Simulation summary

## BaAg₂Al₂ (P4/nmm)
r2SCAN results
Re(ε) at 633 nm: -11
dielectric loss factor ε″ at 633 nm wavelength: 12

## CaPdAgAu (I4̄m2)
r2SCAN results
Re(ε) at 633 nm: -6.3
dielectric loss factor ε″ at 633 nm wavelength: 11

## Sc₃IrZn₈ (R3m)
r2SCAN results
Re(ε) at 633 nm: 1.3
dielectric loss factor ε″ at 633 nm wavelength: 20

## Y2Ni3PtIn2 (P3m1)
r2SCAN results
Re(ε) at 633 nm: -4.6
dielectric loss factor ε″ at 633 nm wavelength: 13

## Co₃Cu₂Al₈ (Cmmm)
r2SCAN results
Re(ε) at 633 nm: -2.5
dielectric loss factor ε″ at 633 nm wavelength: 13

## SrZnIn₃ (Cmcm)
r2SCAN results
Re(ε) at 633 nm: -2.7
dielectric loss factor ε″ at 633 nm wavelength: 24

## Co₄Zn₅ (I4/mmm)
r2SCAN results
Re(ε) at 633 nm: 0.46
dielectric loss factor ε″ at 633 nm wavelength: 14

## Sc₄RuCu₂Al (R3̄m)
r2SCAN results
Re(ε) at 633 nm: 3.9
dielectric loss factor ε″ at 633 nm wavelength: 16